Computed values

DFT (PBEsol) predicts that CdAl4As4S (Cm, No. 8) has a cell volume of 464.1 Å³ and a number of atoms in the cell of 20.
DFT (PBEsol) gives Ca2YAg3Pb3 (P-6m2) a cell volume of 222.4 Å³ and a number of formula units Z of 1.
DFT (r2SCAN) predicts that Al2B3N5 (R3m) has a cell volume (hexagonal axes, Z = 3) of 230.3 Å³.
DFT (r2SCAN) gives In5AlAsP3Sb2 (Pm, No. 6) a cell volume (12 atoms) of 338.9 Å³.
HSEsol predicts that Ba3V2S8 (R-3m, No. 166) has a cell volume (hexagonal axes) of 977.0 Å³, a number of formula units Z of 3 and a volume per atom of 25.05 Å³.
vdW-DF-cx predicts that Cs2SO4 (Pnma) has a cell volume of 558.0 Å³ and a number of atoms in the cell of 28.
PET-OMAD-S (machine-learned potential) predicts that InAlN2 (P3m1, No. 156) has a cell volume of 155.1 Å³ and a number of formula units Z of 3.
r2SCAN+rVV10 predicts that LaCuAs2 (P4/nmm, No. 129) has a cell volume (Z = 2) of 165.0 Å³.
r2SCAN+D3(BJ) predicts that Hf3ZrS5Se3 (P3m1) has a cell volume (12 atoms) of 280.0 Å³.
r2SCAN+rVV10 gives NaMgSb (P4/nmm) a cell volume of 162.0 Å³ and a number of atoms in the cell of 6.
r2SCAN+U predicts that KCu2InF8 (I422, No. 97) has a cell volume (Z = 2) of 310.3 Å³ and a volume per atom of 12.93 Å³.
DFT (r2SCAN) gives Sr21La6O26 (I4/mmm, No. 139) a cell volume (106 atoms) of 1861 Å³.
DFT (r2SCAN) gives La2Lu2SiGeO (I4mm) a cell volume of 324.9 Å³ and a number of formula units Z of 2.
DFT (r2SCAN) predicts that RbMn2SbS (I4mm, No. 107) has a cell volume (10 atoms) of 264.3 Å³.
DFT (r2SCAN) gives NaMg2Zr2N (P-3m1) a cell volume (Z = 1) of 126.1 Å³ and a volume per atom of 21.01 Å³.
DFT (r2SCAN) predicts that MgPd2Sn2 (P-3m1) has a cell volume of 98.45 Å³ and a number of formula units Z of 1.